When La2CuPuS5 (Cmc21) is calculated with r²SCAN, the NN Cu–S separation is 2.27 Å, the NN Pu–S separation is 2.73 Å and the NN La–S separation is 2.93 Å.

When AuGaS2 (R-3m, No. 166) is calculated with SG4, the ΔEf is -0.4 eV per atom.

When Ca3LaAs3 (P2_13, No. 198) is calculated with r2SCAN+rVV10, the energy above hull (E_hull) is 0.0 meV atom⁻¹, the atomisation energy per atom is 4.39 eV per atom and the volumetric mass density is 4.40 g/cm³.

When VCdI4 (C2/m) is calculated with rVV10, the average electron effective mass is 0.45 m_e.

We ran r²SCAN on NiCu5Zn (Cm, No. 8) and found that its ε″ (interband, 3 eV) is 7.7 and its ε″ (interband, 5 eV) is 7.5.

We ran r²SCAN on MgAgAu2 (I-4m2, No. 119) and found that its ΔEf is -0.4 eV per atom.

When Mg4NiPt5 (P4/mmm, No. 123) is calculated with r²SCAN, the logarithmic volume derivative of the magnetic moment is 0.80 and the hydrostatic bulk modulus is 150 GPa.

We ran r2SCAN+rVV10 on MgGaAlSe4 (I-4, No. 82) and found that its largest phonon frequency in the Brillouin zone is 394 cm⁻¹, its highest LO phonon frequency at Γ is 394 cm⁻¹, its mean phonon frequency is 190 cm⁻¹, its Debye temperature from the first moment of the phonon density of states is 364 K, its largest gap in the phonon spectrum is 29 cm⁻¹ and its zero-point energy is 35.3 meV atom⁻¹.

We ran rVV10 on CuCoSe2 (P-4m2, No. 115) (at the lattice parameters of MnCoSe2) and found that its average distance from each atom to its closest neighbor is 2.422 Å and its mean Cu-site bond distance (CN = 8) is 2.543 Å.

We ran r²SCAN on Yb2CdPb (Fm-3m, No. 225) and found that its ε″ (interband, 0.5 eV) is 52, its ε″ (interband, 0.75 eV) is 46, its ε″ (interband, 1 eV) is 40, its ε″ (interband, 1.25 eV) is 32, its ε″ (interband, 1.5 eV) is 35 and its ε″ (interband, 2 eV) is 17.

We ran r2SCAN+rVV10 on FrAuSe2 (P4/mbm, No. 127) and found that its electric field gradient (EFG) Vzz at francium nuclei is 13.5 ×10²¹ V/m², its quadrupole asymmetry parameter for francium is 0.00, its electric field gradient (EFG) Vzz at selenium nuclei is -39.6 ×10²¹ V/m² and its quadrupole asymmetry parameter for selenium is 0.11.

When RbBa2PuO6 (P2_1/c, No. 14) is calculated with r²SCAN, the net spin moment is 0.1 μ_B/atom.

When SNAS (Sr3Al3NbSi2O14) is calculated with r2SCAN, from the elastic constants, the longitudinal sound velocity vl (polycrystalline average) is 6.70 km s⁻¹, the transverse elastic wave velocity vt of the polycrystalline material is 3.72 km s⁻¹ and the Debye temperature (TD) derived from the elastic tensor is 527 K.

When W_{Nb} in Nb2P4O15 (P2_1, No. 4) (on the 2a site, fractional coordinates 0.22, 0.98, 0.9) is calculated with r2SCAN with HSE06 band edges (remark: further charges may be stable), the number of singly occupied orbitals in the +1 charge state is 0.00 and the number of singly occupied orbitals in the 0 charge state is 1.

When Al3GaSe4TeS (Pm) is calculated with HSE06, the volumetric mass density is 3.685 g/cm³, the average distance from each atom to its closest neighbor is 2.371 Å, the lattice parameter a is 7.151 Å, the b-axis lattice constant is 7.125 Å, the c is 11.08 Å and the interaxial angle β in the conventional cell is 90.22 °.

We ran r2SCAN+rVV10 on BeSnTe2 (P3m1, No. 156) and found that its bulk modulus is 39 GPa.

When the (22-1) surface of Ni5Si3 (C2/c) (no spin) is calculated with r²SCAN, the surface energy per unit area is 1.9 J/m2.

When MnGe (C2/m) is calculated with r²SCAN, the PDOS(EF) of manganese 3d orbitals per eV per atom of Mn is 0.39, the PDOS(EF) of germanium 4s orbitals per eV per atom of Ge is 0.019 and the PDOS(EF) of germanium 4p orbitals per eV per atom of Ge is 0.21.

We ran r²SCAN on Co5Ni5Pt2 (C2/m, No. 12) and found that its Co 3d orbital occupancy per atom is 7.7, its occupied Co 3d band center relative to the Fermi level is -2.95 eV, its Ni 3d orbital occupancy per atom is 8.8, its occupied Ni 3d band center relative to the Fermi level is -2.24 eV, its Pt 5d orbital occupancy per atom is 9.0 and its occupied Pt 5d band center relative to the Fermi level is -4.08 eV.

We ran r2SCAN+DMFT at 600 K with a fixed double counting on NiIr3Sb12 (R-3, No. 148) (double counting: fixed, bands: r2scan, kelvin: 600) and found that its relative DMFT spectral weight of the magnetic ions at the poorer gap edge (taken as 0 for no gap or a gap set by a wide band) is 0.00 %.

We ran r²SCAN on UCo5 (R-3m, No. 166) and found that its volumetric mass density is 11.23 g/cm³, its atomisation energy per atom is 4.87 eV per atom and its electronic DOS g(EF) is 0.85 per eV per atom.

We ran r²SCAN on SrRhPd2B (P4/mmm, No. 123) and found that its product of resistivity and electron mean free path along the least favourable axis is 38.2 ×10⁻¹⁶ Ω m².

We ran r2SCAN with HSE06 band edges on S_{F} in PbFCl-type strontium chlorofluoride (Δμ at the growth limit of lowest defect ΔHf) and found that its defect formation energy ΔHD,q (q = +3, EF = EV) is -1.37 eV, its defect formation energy ΔHD,q (q = +2, EF = EV) is -0.76 eV, its defect formation energy ΔHD,q (q = 0, EF = EV) is 2.99 eV and its defect formation energy ΔHD,q (q = -1, EF = EV) is 6.26 eV.

When Sc2RuCuGa4 (Amm2, No. 38) is calculated with r²SCAN, the PDOS(EF) of scandium 3d orbitals per eV per atom of Sc is 0.83, the PDOS(EF) of ruthenium 4d orbitals per eV per atom of Ru is 0.77, the PDOS(EF) of copper 3d orbitals per eV per atom of Cu is 0.10, the PDOS(EF) of gallium 4s orbitals per eV per atom of Ga is 0.037 and the PDOS(EF) of gallium 4p orbitals per eV per atom of Ga is 0.31.

When holes in rock-salt lanthanum phosphide (Fm-3m, No. 225) is calculated with r2SCAN + SOC (remark: The undoped crystal's own electrons and holes change the coefficient by 10 μV/K or more up to 10¹⁹ per cm³ at 300 K, up to 10²⁰ at 600 K and up to 10²⁰ at 900 K, and the second set's often at heavier doping and lower temperature too. Those values, of which some even have their sign reversed, hang on the gap, and on giving electrons and holes the same relaxation time. r2SCAN usually makes a gap too narrow. HSE06 gives these bands a gap of 0.07 eV), the (S²σ/τ)_max at T = 300 K subject to abs(S) ≥ 100 μV/K is 12 ×10¹⁰ W/(m K² s).

When the BP(110)–V2B3 interface is calculated with r2SCAN with HSE06 band edges (remark: this method failed its lab check), the electron Schottky barrier is 1.46 eV and the hole Schottky barrier is 0.48 eV.

We ran r²SCAN on WCr3 (Fm-3m) and found that its C_abs/V of a small sphere in water (400–700 nm) is 6.3 μm²/μm³ and its C_abs/V of a small sphere in water (700–1350 nm) is 1.9 μm²/μm³.

We ran LDA on Nb5Se8 (C2/m, No. 12) and found that its net spin moment is 0.0 μ_B/atom.

When V_{Ba} in BaAl4S7 (Pmn2_1, No. 31) is calculated with r2SCAN with HSE06 band edges (remark: further charges may be stable), the zero-phonon energy for electron capture at a centre of charge -1 is 2.87 eV, the relaxation energy for electron capture in charge state -1 is 0.55 eV, the mean energy of the phonons coupled to electron capture by a center of charge -1 is 44 meV, the lower bound to the Huang-Rhys S factor for electron capture at a centre in charge state -1 is 12.7, the classical ΔEb for nonradiative electron capture at charge -1 is 2.41 eV and the free-to-bound emission peak (radiative electron capture, initial q = -1) is 2.31 eV.

We ran HSE06 on ordered Ba0.5Sr0.5AgSb0.5As0.5 (C2/m, No. 12) and found that its calculated energy gap is 0.6 eV.

When h-boron nitride (P6_3/mmc, No. 194) ([11-20], [1-100] shear strain component = +1.5%) is calculated with r2SCAN+rVV10, the lowest optical phonon frequency at Γ (imaginary shown as negative) is 51.57 cm⁻¹.

We ran r²SCAN on Y3RuRh2 (P4/mmm, No. 123) and found that its wavelength at the reflectance minimum is 430 nm and its dip reflectivity R_dip is 36 %.